Calculated properties

Within HSE06, a vacancy of Ga next to interstitial H in β-Ga2O3 in C2/m (remark: v_Ga–H_i can rearrange into a lower defect; the host may rearrange around v_Ga(-2); v_Ga can rearrange into a lower defect) is found to have an E_b for Fermi energy at mid-gap (energy released on pairing) of 2.30 eV.

The magnesium-vacancy pair (Mg_{Ti}–Vac_{O}) in anatase TiO₂ was studied in HSE06, where its E_b for (Mg_{Ti}–Vac_{O})× from Mg_{Ti}′′ + Vac_{O}•• (energy released on pairing) equals 0.35 eV.

Within HSE06, Ga on Zr's site next to Ge on Zr's site in monoclinic ZrO2 in P21/c (remark: a level of Ga_Zr–Ge_Zr may be missing) is found to have an E_b for Fermi energy at mid-gap (energy released on pairing) of 0.34 eV and an E_b for neutral defects (energy released on pairing) of 0.43 eV.

The yttrium-yttrium pair (Y_{Hf}–Y_{Zr}) in ordered Hf₀.₅Zr₀.₅O₂ in Pc (long-range-ordered alloy) was studied in PBE0 (remark: the host may rearrange around Y_Hf–Y_Zr(+2); the host may rearrange around Y_Hf(+1); the host may rearrange around Y_Zr(+1)), where its E_b for (Y_{Hf}–Y_{Zr})•• from Y_{Hf}• + Y_{Zr}• (energy released on pairing) equals 0.63 eV.

The aluminum-titanium pair (Al_{Si}–Ti_{Hf}) in Hf1 O4 Si1 in I4₁/amd was studied in r2SCAN, where its E_b for (Al_{Si}–Ti_{Hf})× from Al_{Si}× + Ti_{Hf}× (energy released on pairing) equals 0.16 eV, its E_b for (Al_{Si}–Ti_{Hf})′ from Al_{Si}′ + Ti_{Hf}× (energy released on pairing) equals 0.17 eV, its E_b for (Al_{Si}–Ti_{Hf})′′ from Al_{Si}′ + Ti_{Hf}′ (energy released on pairing) equals -0.35 eV and its E_b for (Al_{Si}–Ti_{Hf})′′′ from Al_{Si}′ + Ti_{Hf}′′ (energy released on pairing) equals -0.71 eV.

Within HSE06, Al on Si's site next to interstitial Cu in diamond cubic Si in Fd-3m is found to have an E_b for Fermi energy at the valence band edge (energy released on pairing) of 0.61 eV, an E_b for Fermi energy at mid-gap (energy released on pairing) of 0.61 eV, an E_b for Fermi energy at the conduction band edge (energy released on pairing) of 0.50 eV and an E_b for neutral defects (energy released on pairing) of 1.64 eV.